According to SOGGA11, Cs3H2F (Cmcm) has a cell volume (Z = 4) of 1055 Å³.
At the DFT (LDA) level, Sb2STeSe (P2/m) shows a cell volume (10 atoms) of 266.9 Å³.
According to DFT-r2SCAN, NiPtAl2 (Fm-3m) has a cell volume (16 atoms) of 210.6 Å³ and a volume per atom of 13.16 Å³.
According to SevenNet-l3i5 (machine-learned potential), Bi2RuFeO6 (R3) has a cell volume (hexagonal axes, Z = 3) of 383.5 Å³.
At the SOGGA level, gamma′-TiCo3 shows a cell volume (4 atoms) of 44.20 Å³.
According to r²SCAN+rVV10, CdSnS2 (R3m, rhombohedral) has a cell volume (hexagonal axes, Z = 3) of 325.0 Å³ and a volume per atom of 27.08 Å³.
At the r²SCAN+rVV10 level, AgS (C2/m, monoclinic) shows a cell volume (Z = 8) of 331.8 Å³.
At the PET-OMat-S+D3(BJ) (machine-learned potential) level, CClN (Pmmn, orthorhombic) shows a cell volume of 121.5 Å³ and a number of atoms in the cell of 6.
According to DFT-r2SCAN, ScAgC (I4/mmm, tetragonal) has a cell volume of 402.2 Å³, a number of atoms in the cell of 24 and a volume per atom of 16.76 Å³.
According to vdW-DF2, SrClI (C2/m, monoclinic) has a cell volume of 466.4 Å³ and a number of atoms in the cell of 12.
According to r²SCAN+rVV10, K2PbCdSe4 (I-42m, tetragonal) has a cell volume of 452.6 Å³, a number of formula units Z of 2 and a volume per atom of 28.29 Å³.
At the MACE-MPA-0+D3(BJ) (machine-learned potential) level, Sn3ZnO4 (Pmm2, orthorhombic) shows a cell volume (Z = 1) of 143.9 Å³ and a volume per atom of 17.99 Å³.
At the PBEsol+D3 level, Mg3In2O6 (R3m) shows a cell volume (hexagonal axes) of 425.9 Å³ and a number of atoms in the cell of 33.
According to DFT-r2SCAN, IrBO3 (R-3c, rhombohedral) has a cell volume (hexagonal axes) of 276.3 Å³, a number of formula units Z of 6 and a volume per atom of 9.210 Å³.
According to PET-OMat-S (machine-learned potential), In2GaSbP2 (C2/m, monoclinic) has a cell volume of 265.9 Å³ and a number of formula units Z of 2.
At the DFT-r2SCAN level, Tm2Fe2Si2C (C2/m) shows a cell volume (14 atoms) of 210.0 Å³.
At the DFT-PBE level, Ba2YOsO6 (Fm-3m, cubic) shows a cell volume (40 atoms) of 596.8 Å³.
At the DFT-PBE level, AuAg2Sn3 (Fmm2, orthorhombic) shows a cell volume (Z = 4) of 541.2 Å³ and a volume per atom of 22.55 Å³.
According to DFT-r2SCAN, Sr3Mg4Zn2N6 (C2/m) has a cell volume (Z = 2) of 420.0 Å³ and a volume per atom of 14.00 Å³.
According to DFT-r2SCAN, NbAu (P4/mmm, tetragonal) has a cell volume (2 atoms) of 34.74 Å³.
According to DFT-PBEsol, monoclinic Y2O3 (C2/m) has a cell volume (Z = 6) of 404.4 Å³ and a volume per atom of 13.48 Å³.
At the DFT-r2SCAN level, BaZrPbO5 (C2/c, monoclinic) shows a cell volume of 535.5 Å³ and a number of formula units Z of 4.
According to PBE+D3(BJ), Hf2TiS6 (P-3m1, trigonal) has a cell volume (9 atoms) of 183.7 Å³.
According to DFT-PBEsol, Li5Sc2Ti6C3 (R-3m, rhombohedral) has a cell volume (hexagonal axes, Z = 3) of 790.1 Å³ and a volume per atom of 16.46 Å³.